Calculated properties

Al8 Mn4 Th1 in I4/mmm by r²SCAN -> E_f -0.35 eV per atom
C12H18N4 in P21/c by r²SCAN+rVV10 -> E_f 0.01 eV per atom